According to rVV10, C₂₆H₁₆O₂ (P2₁/c) (remark: doubtful: the cell isn't fully relaxed) has a theoretical VBM–CBM gap of 1.74 eV.